DFT results

| formula | space group | system | method | result |
|---|---|---|---|---|
| CaBi2RhO6 | P21/c | (001) surface, ending in BiO over BiO and, on the other side, ending in O over O and CaRh | r2SCAN | mean surface energy 0.77 J/m²; mean tensile surface stress averaged over directions 0.6 N/m |
| triclinic Ca2MoN3 | P-1 | - | HSE06 | calculated band gap 1.86 eV |
| rhombohedral F15ScZr3 | R-3c | absolute temperature 300 K | r2SCAN | lattice thermal conductivity within one 100 nm grain (a) 2.5 W/(m K); lattice thermal conductivity within one 100 nm grain (b) 2.5 W/(m K); lattice thermal conductivity within one 100 nm grain (c) 3.5 W/(m K) |
| monoclinic CuNSr | C2/c | - | r2SCAN | elastic constant (C44) 34.6 GPa; elastic constant (C55) 33.0 GPa; elastic constant (C66) 43.5 GPa; elastic constant (C15) -0.6 GPa; elastic constant (C25) -3.3 GPa; elastic constant (C35) 0.1 GPa |